First-principles data

Q: What does DFT-r2SCAN give for Ti3Ni4Si4 in Immm?
A: The states at the Fermi level per eV per atom of its element (Ti 3d) is 0.31, the states at the Fermi level per eV per atom of its element (Ni 3d) is 0.14 and the states at the Fermi level per eV per atom of its element (Si 3p) is 0.050.

Task: estimate the DFT-r2SCAN result for YbSnTeO6 in P312.
Answer: states at the Fermi level per eV per atom of its element (O 2p) 0.050

Task: estimate the DFT-r2SCAN result for TiNbCu2Sn4 in P4mm.
Answer: states at the Fermi level per eV per atom of its element (Ti 3d) 0.93, states at the Fermi level per eV per atom of its element (Nb 4d) 0.75, states at the Fermi level per eV per atom of its element (Cu 3d) 0.056, states at the Fermi level per eV per atom of its element (Sn 5s) 0.008 and states at the Fermi level per eV per atom of its element (Sn 5p) 0.11